Simulation summary

crystal; space group; theory; remark; ω_max(Γ) [cm^-1]
silver hexafluorotantalate (AgTaF₆); P4₂/mcm, #132; DFT (r2SCAN); "has imaginary modes; without LO-TO splitting"; 691